Simulation summary

formula, symmetry, theory, remark, result
Cu1 Hf2 Zr3, "P4/mmm, tetragonal", PET-OMat-S (machine-learned potential), -, volume of the conventional unit cell (6 atoms) 126.0 Å³
hcp Mg, P63/mmc, GGA-PBEsol, -, volume of the conventional unit cell (2 atoms) 44.97 Å³
N1 O1 Sc2, "C2/c, monoclinic", r2SCAN meta-GGA, -, volume of the unit cell 357.1 Å³; number of formula units Z 8; volume per atom 11.16 Å³
Ge1 Ni1 Pd1 Si1, "Pmc21, orthorhombic", SevenNet-0 (machine-learned potential), doubtful: it relaxed to a cell whose proportions differ from the given one's by over 8%, unit cell volume (8 atoms) 114.4 Å³